| crystal | space group | case | functional | remark | result |
|---|---|---|---|---|---|
| Hg₂SSeTeZn | P2₁, #4 | - | r2SCAN | doubtful: the gap is so narrow that the bands may be inverted | harmonic mean of the directional hole effective masses 0.076 mₑ |
| Rb<sub>4</sub>AuBr<sub>3</sub> | Cmmm, No. 65 | - | PBEsol | doubtful | harmonic mean of the directional hole effective masses 3.904 mₑ |
| PbZnSSe | R3m, No. 160 | at 2 GPa | r2SCAN+rVV10 | - | harmonic mean of the directional hole effective masses 0.423 mₑ |
| Cs<sub>2</sub>SnCl<sub>3</sub>I | I4mm, No. 107 | - | LDA | - | harmonic mean of the directional hole effective masses 0.234 mₑ; isotropic shear modulus μ (Hill approximation) 5.93 GPa; Hill-averaged Young's modulus 16.20 GPa; elastic stiffness c11 48.95 GPa; elastic stiffness c12 8.34 GPa |
| KNaBeGeCl<sub>6</sub> | R3, No. 146 | -2% biaxial strain in the (0001) plane | r2SCAN | doubtful | harmonic mean of the directional hole effective masses 4.374 mₑ |
| Na<sub>2</sub>LiInCl<sub>6</sub> | R3, No. 146 | - | PBEsol | doubtful | harmonic mean of the directional hole effective masses 4.365 mₑ |
| K<sub>3</sub>NaNb<sub>4</sub>O<sub>12</sub> | Im-3m, No. 229 | - | mBJ | doubtful | harmonic mean of the directional hole effective masses 1.773 mₑ |
| MgCd<sub>2</sub>Zn<sub>2</sub>O<sub>5</sub> | Cm, No. 8 | - | r2SCAN | - | harmonic mean of the directional hole effective masses 0.546 mₑ |
| C4H5BrClN3 | P-1 | at 0.5 GPa | LDA | doubtful | harmonic mean of the directional hole effective masses 1.491 mₑ |
| BaCaCdAsBi | Cmc2<sub>1</sub>, No. 36 | - | r2SCAN | - | harmonic mean of the directional hole effective masses 0.159 mₑ |
| LuGaB2O6 | R-3 | - | rSCAN | - | harmonic mean of the directional hole effective masses 1.836 mₑ |